Calculated properties

We ran TPSS on NiBa2SbO6 in No. 225 and found that its cell volume V is 521.5 Å³ and its number of formula units Z is 4.
We ran EAM (force field) on Co2Ni in Pnma and found that its conventional cell volume is 132.9 Å³ and its number of formula units Z is 4.